## Y<sub>3</sub>AlVS<sub>7</sub> in P6<sub>3</sub>
DFT (r2SCAN) results
phonon free energy at 50 K: 41 meV/atom
phonon free energy at 100 K: 39 meV/atom
phonon free energy at 200 K: 25 meV/atom
phonon free energy at 298 K: 1 meV/atom
phonon free energy at 600 K: -113 meV/atom
phonon free energy at 1000 K: -323 meV/atom

## GaAlN2 in Pmc21
DFT (r2SCAN) results
phonon free energy at 50 K: 88 meV/atom
phonon free energy at 100 K: 88 meV/atom
phonon free energy at 200 K: 83 meV/atom
phonon free energy at 298 K: 73 meV/atom
phonon free energy at 600 K: 10 meV/atom
phonon free energy at 1000 K: -127 meV/atom